Calculated properties

Calculations on cubic PtMgLiGe in F-43m, no. 216 with r2SCAN, for the best-conducting or the mean polarisation yield a lowest plasmon excitation energy (polarization-averaged or polarized along the best-conducting direction) of 2.11 eV.